crystal; space group; method; remark; result
Ga2Al2SnO8; C2/m; DFT-PBEsol; -; "volume of the conventional unit cell 291.5 Å³; number of atoms in the cell 26"
1T-ZrSe2; P-3m1; GFN1-xTB (tight binding); doubtful: it relaxed to a cell whose proportions differ from the given one's by over 8%; volume of the conventional unit cell (3 atoms) 73.35 Å³